SrCoZnP [P4/nmm] was studied in HSE06, where its theoretical VBM–CBM gap equals 0.00 eV.
Bi2Ni2S5 [P42/m] was studied in r2SCAN+rVV10, where its theoretical E_g^dir equals 0.69 eV.
Within r2SCAN+rVV10 shifted to the HSE06 gap, C15H18N4O3 [P21] is found to have a static refractive index n(0) of 1.72, an electronic dielectric constant of 2.95, a real part of the complex refractive index at 589 nm of 1.75, a birefringence Δn at long wavelengths of 0.175, a birefringence at 589 nm of 0.193 and an Abbe's number of 30.
Within r2SCAN+rVV10 with HSE06 band edges, P-6m2 NbN(10-10) on Fm-3m Na2Te(111), fit 2 (remark: this method failed a lab check: a barrier's change between two metals on one substrate) is found to have an electron injection barrier of 2.47 eV and a hole injection barrier of 0.253 eV.
YPaO4 [R-3m] was studied in HSEsol, where its magnetic moment per atom equals 0.00 μB/atom.
A two-dimensional crystal of Nb2Mo2O11 [R-3m] (2-layer stack) was studied in HSE06+D3, where its theoretical smallest direct gap equals 3.668 eV.
YbHf2H7 [I4mm] was studied in r2SCAN, where its bare intraband plasma frequency ħω_p equals 2.94 eV, its minimum unscreened plasma energy over polarizations equals 0.37 eV, its energy of the lowest plasmon mode equals 19.23 eV, its solar absorptance of an opaque sample equals 51 %, its light transmittance τ_v of a 10 nm layer equals 39 % and its width of the hyperbolic region equals 0.05 eV.
In5Sn [C2/m] was studied in r2SCAN, where its real dielectric function ε_1(633 nm) equals -38 and its imaginary dielectric function ε_2(633 nm) equals 26.
Within HSEsol, SnTa2O6 [Cm] is found to have a theoretical E_g^dir of 3.62 eV, a theoretical band gap in the presence of spin-orbit coupling of 3.45 eV, a crystal density of 7.83 g cm⁻³ and a signed distance to the hull of all other phases (positive above) of 10 meV atom⁻¹.
Within r2SCAN, LiSc3Ru2 [P4/mmm] is found to have a ΔH_f of -0.45 eV/atom.
SrCaCu4 [Immm] was studied in r2SCAN, where its avg. Bader vol. (Sr) equals 19.1 Å^3, its avg. Bader vol. (Ca) equals 14.8 Å^3 and its avg. Bader vol. (Cu) equals 22.6 Å^3.
Within r2SCAN, Cu2MnHfS4 [I-42m] is found to have an in-plane (ab) hole effective mass of 2.3 m_e and a hole mass parallel to the c-axis of 4.0 m_e.
Within r2SCAN+U, LiWF5 [C2/c] is found to have a maximum spin moment within an atomic sphere of 0.91 μ_B, an average spin splitting within 1 eV below the valence band maximum of 0.006 eV, a mean spin splitting ⟨ΔE_s⟩ of the empty bands (lowest 1 eV) of 0.036 eV and a min E(other magnetic orders) − min E(altermagnetic orders) of 0.0 meV per magnetic atom.
Within r2SCAN, BaIr2Ge2 [P21/c] is found to have an electric field gradient V_zz at Ba of 8.89 ×10²¹ V/m², a Ba-site field-gradient asymmetry parameter of 0.88, an abs(C_Q) for Ba of 50.7 MHz and a highest Ba NQR frequency of 28.4 MHz.
Cs2Ca(TeO3)2 [R-3m] was studied in r2SCAN, where its E above hull equals 7 meV atom⁻¹, its E_coh equals 4.12 eV/atom, its crystal density equals 4.75 g cm⁻³ and its energy of formation including the spin-orbit interaction equals -1.835 eV/atom.
Co3Zn5 [P4/mmm] was studied in r2SCAN, where its V/N equals 12.5 Å^3/atom.
Within r2SCAN, Bi2MgTiO6 [R3] is found to have a dimensionless Fröhlich coupling strength for electrons of 2.53, a polaron binding energy E_pol (electron) of 160 meV, an e⁻ polaron eff. mass of 2.0 m_e, a hole Fröhlich coupling constant of 4.24, a hole polaron binding energy of 275 meV and an effective LO phonon energy ħω_LO of 61 meV.
Within PBEsol, FeCo3B4 [Pm] ([010] axis strained uniaxially by -1.5%) is found to have a longest Fe–neighbour distance in the first coordination sphere of 2.110 angstrom and a mean lateral strain ε_lat of 0.543 %.
Within r2SCAN, BeCdSn2P4 [I-4] is found to have a mean net atomic charge of Be from Bader analysis of 1.61 e, a mean net atomic charge of Cd from Bader analysis of 0.60 e, a mean net atomic charge of Sn from Bader analysis of 1.03 e and a mean net atomic charge of P from Bader analysis of -1.07 e.
Within r2SCAN+U, FeRuO4 [P21/c] (temperature: 600 K) is found to have a lattice thermal conductivity κ_L in the a direction of 7.2 W/m-K, a LTC along the b-axis of 7.0 W/m-K and a c-axis phonon thermal conductivity k_ph of 7.8 W/m-K.
Within r2SCAN, brannerite-type CuV2O6 [C2/m] is found to have a hole effective mass along [010] of 3.0 m_e and a hole effective mass at 24 degrees from the direction perpendicular to the ab plane of 9.9 m_e.
sodium metaaluminate [Pbca] was studied in r2SCAN, where its theoretical VBM–CBM gap equals 4.71 eV.
Within r2SCAN, PbSbO2At [Cmcm] is found to have an avg. Bader vol. (Pb) of 23.4 Å^3, an avg. Bader vol. (Sb) of 20.0 Å^3, an avg. Bader vol. (O) of 14.0 Å^3 and an avg. Bader vol. (At) of 43.7 Å^3.
Within r2SCAN, FeNiPtCu [I-4m2] is found to have a ρλ product along the least favorable axis of 11.8 ×10⁻¹⁶ Ω m² and a spin polarization P of the electric current of 44 %.